Within r²SCAN, TiPd<sub>3</sub>Zn<sub>2</sub> in P4/mmm, No. 123 is found to have a ρ × λ (worst axis) of 14.2 ×10⁻¹⁶ Ω m² and a transport spin polarization of 2 %.
Within r²SCAN, Sr<sub>2</sub>MnIr<sub>3</sub>Ge<sub>4</sub> in P-4m2, No. 115 is found to have a ρ × λ (worst axis) of 65.7 ×10⁻¹⁶ Ω m².
Ca<sub>2</sub>BiAs in P4/mmm, No. 123 was studied in r²SCAN+rVV10, where its ρ × λ (worst axis) equals 87.0 ×10⁻¹⁶ Ω m².
Within r²SCAN, ZrTaAs in I4/mmm is found to have a ρ × λ (worst axis) of 20.4 ×10⁻¹⁶ Ω m².
Within r²SCAN, Ta<sub>2</sub>NiPt in P4mm, No. 99 is found to have a ρ × λ (worst axis) of 20.6 ×10⁻¹⁶ Ω m².
LaRuGe in P4/nmm, No. 129 was studied in r²SCAN, where its ρ × λ (worst axis) equals 18.4 ×10⁻¹⁶ Ω m².
Within r²SCAN, Pd<sub>3</sub>Pt<sub>4</sub>Al<sub>2</sub> in C2/m, No. 12 is found to have a ρ × λ (worst axis) of 15.4 ×10⁻¹⁶ Ω m².
Within r²SCAN, Co<sub>2</sub>Si in Pnma, No. 62 is found to have a ρ × λ (worst axis) of 24.0 ×10⁻¹⁶ Ω m² and a transport spin polarization of 28 %.